r²SCAN+SOC predicts that Zr-site Ta (Ta_Zr) in rock-salt ZrN (sublattice concentration 1/27) has a density of states within about 0.4 eV of the Fermi energy of 0.318 states/eV per atom. optB88-vdW predicts that TiTa2Ge3Si3 in C2 has a density of states within about 0.4 eV of the Fermi energy of 0.288 states/eV per atom. DFT-PBEsol gives LaFeSe3 in Pnma (spins alternating (001) planes) a density of states within about 0.4 eV of the Fermi energy of 0.849 states/eV per atom, a largest single-site spin moment (m_max) of 2.765 μB and a ΔE relative to the FM-initialized calculation of 9.27 meV per Fe atom. DFT-PBEsol gives Mg-site Pb (Pb_Mg) (site 1 of 2) in CaMg6La in P-6m2, No. 187 (sublattice concentration 1/36) a density of states within about 0.4 eV of the Fermi energy of 0.742 states/eV per atom. DFT-r2SCAN predicts that Cu2NiIn in P4/nmm, No. 129 has a density of states within about 0.4 eV of the Fermi energy of 0.403 states/eV per atom. SOGGA predicts that CoCu in P6_3/mmc, No. 194 has a density of states within about 0.4 eV of the Fermi energy of 1.029 states/eV per atom, a spin polarisation of the electronic states near the Fermi level of -64.06 % and a largest single-site spin moment (m_max) of 1.558 μB. BEEF-vdW predicts that P substituting for N in Ti3Ga2N in P4132 (1 in 4) has a density of states within about 0.4 eV of the Fermi energy of 0.705 states/eV per atom. HSE12s predicts that Mg3Pd3Ga2 in Cmcm, No. 63 has a density of states within about 0.4 eV of the Fermi energy of 0.298 states/eV per atom. DFT (LDA) gives Zn-site Ag (Ag_Zn) in Rh2ZnSn4 in R-3m, No. 166 (sublattice concentration 1/4) a density of states within about 0.4 eV of the Fermi energy of 0.434 states/eV per atom. DFT (LDA) gives a neutral In-on-Mg antisite defect (In_Mg) (site 4 of 4) in Sr2Mg5In3 in P-4m2, No. 115 (supercell of 30 atoms) a density of states within about 0.4 eV of the Fermi energy of 0.451 states/eV per atom. DFT-PBEsol gives Sb substituting for Si in BaCaCu2Si2 in P-3m1 (1 in 8) (remark: doubtful) a density of states within about 0.4 eV of the Fermi energy of 0.576 states/eV per atom. DFT (LDA) predicts that HfZrTa2Ge2 in I4mm, No. 107 has a density of states within about 0.4 eV of the Fermi energy of 0.501 states/eV per atom. r²SCAN+D3(BJ)-ATM gives Zr5Si4 in P6_3/mcm, No. 193 a density of states within about 0.4 eV of the Fermi energy of 0.475 states/eV per atom. DFT-r2SCAN gives Ag2Cu3Al2 in C2/m, No. 12 a density of states within about 0.4 eV of the Fermi energy of 0.244 states/eV per atom. DFT-HSE06 gives a neutral Ta interstitial in Ta2W2Mo3P7 in P3m1 (56-atom cell) a density of states within about 0.4 eV of the Fermi energy of 0.309 states/eV per atom. r²SCAN+SOC predicts that Mg2Pd4AuBi in R-3m, No. 166 has a density of states within about 0.4 eV of the Fermi energy of 0.373 states/eV per atom. DFT-HSE06 gives C-site B (B_C) (site 4 of 7) in Hf3Ta3NbC7 in P1, No. 1 (sublattice concentration 1/14) a density of states within about 0.4 eV of the Fermi energy of 0.210 states/eV per atom. DFT-r2SCAN gives Hf2NbSe3Te3 in P1, No. 1 a density of states within about 0.4 eV of the Fermi energy of 0.415 states/eV per atom. r²SCAN+rVV10 gives Zr2WTiTe8 in C2/m, No. 12 a density of states within about 0.4 eV of the Fermi energy of 0.524 states/eV per atom. DFT-PBEsol predicts that Sr2RhPt3Si4 in P-4m2, No. 115 has a density of states within about 0.4 eV of the Fermi energy of 0.465 states/eV per atom. r²SCAN+rVV10 predicts that In-site Sb (Sb_In) (6-fold site) in In3Se4 in R-3m, No. 166 (sublattice concentration 1/12) has a density of states within about 0.4 eV of the Fermi energy of 0.249 states/eV per atom. DFT (LDA) gives a neutral Mg vacancy in MgLaGa2Al in I-4m2 (25-atom cell) a density of states within about 0.4 eV of the Fermi energy of 0.388 states/eV per atom. DFT-PBEsol gives a neutral Mo vacancy in NbMoN in P4/nmm (24-atom cell) a density of states within about 0.4 eV of the Fermi energy of 0.452 states/eV per atom. mBEEF gives Pt-site Rh (Rh_Pt) in Pt2In3 in P-3m1, No. 164 (sublattice concentration 1/12) a density of states within about 0.4 eV of the Fermi energy of 0.244 states/eV per atom.